According to r2SCAN+rVV10 with HSE06 band edges, an Al atom occupying a Ge lattice site (Al_Ge) in monoclinic germanium monosulfide in P2_1/m (at the chemical potential limit most favorable to the defect) (remark: The perfect crystal gains by a distortion that a defect or a carrier set off in another calculation, so it is probably unstable at 0 K, and these numbers are for the undistorted form) has a midgap formation energy of 1.27 eV.
According to r2SCAN+rVV10, triclinic C26H31N3O6 in P1 has an energy offset between the first and second valence bands of 0.21 eV.
According to r2SCAN+rVV10, orthorhombic ordered Mg0.5Zn0.5Te in Pmc2_1 has a Pugh's ductility index (B/G) of 2.63, a speed of longitudinal sound waves of 3.79 km/s, a transverse wave speed cT of 1.91 km/s, a mean sound speed of 2.14 km/s, a TD of 203 K and a minimum phonon thermal conductivity of 0.43 W/(m K).
According to r2SCAN-L, a 2D sheet of monoclinic Pt1 S4 Se2 Sn2 in Cm (1-layer-thick film) (remark: doubtful) has a surface electron affinity χ of 4.8 eV.
According to r2SCAN+U shifted to the HSE06 gap, triclinic Co7 H4 O24 P6 in P-1 has a RI (long-wavelength limit) of 1.71, a high-frequency dielectric constant of 2.92, a refractive index n (λ = 589 nm) of 1.73, a static electronic birefringence of 0.037, a birefringence (λ = 589 nm) of 0.039 and a reciprocal dispersive power of 58.
At the r2SCAN with HSE06 band edges level, RuAl on 4H-SiC(0001) (remark: this method failed its lab check) shows an electron barrier height of 1.64 eV and a hole barrier height of 1.49 eV.
At the r2SCAN+rVV10 level, C14H20N2O3S in P-1 shows a theoretical smallest direct band-gap energy Eg,dir of 3.09 eV.
According to r2SCAN, monoclinic Al1 Y3 Zn3 in C2/m has a ρλ along the worst axis of 28.6 ×10⁻¹⁶ Ω m².
According to optB88-vdW, tetragonal Fe1 Mn4 Ni4 Pt1 in P4mm (under biaxial strain of -0.8% in the (001) plane) has a density of states within about 0.2 eV of the Fermi energy of 0.867 states/eV per atom, an electron spin polarization in an energy window around EF of -31.91 % and a maximum site-projected spin moment of 3.388 μB.
According to r2SCAN, monoclinic Au11 Ba1 Ga1 in C2/m has a main component Vzz of the EFG tensor at Ba of -1.84 ×10²¹ V/m², an asymmetry parameter η of the Ba EFG tensor of 0.85, an absolute value of eQV_zz/h at the barium nucleus of 10.5 MHz, a highest nuclear quadrupole resonance frequency of barium of 5.85 MHz, a main component Vzz of the EFG tensor at Ga of -10.1 ×10²¹ V/m² and an asymmetry parameter η of the Ga EFG tensor of 0.17.
According to r2SCAN, monoclinic O14 Ru4 Tl3 in C2 (remark: the magnetic order is undecided) has a largest atomic magnetic moment of 1.21 μB, a volume magnetization μ0M of 0.00 T, a magnitude of the spin polarisation P at the Fermi energy of 0.00 % and an energy of the lowest non-ferromagnetic order relative to the ferromagnetic state of -77 meV per magnetic atom.
At the HSE06 level, orthorhombic Bi1 La7 N16 O8 Ta8 in Fmm2 (spin polarisation off) shows a density of 9.40 g/cm^3.
According to PBEsol, monoclinic Ga3 Hf1 N3 Zr5 in Cm has a min. optical phonon freq. at Γ (imag. as negative) of 75.69 1/cm.
At the r2SCAN level, Mg6GaGe2 in P-62m shows a V/N of 20 Å³ per atom.
According to r2SCAN+U, orthorhombic Mo1 O5 Y2 in Pnma has a bulk modulus of 199 GPa.
According to r2SCAN+rVV10, a (101) slab of orthorhombic Br1 Cs2 N1 O3 in Pnma has a surface formation energy of 0.2 J/m2.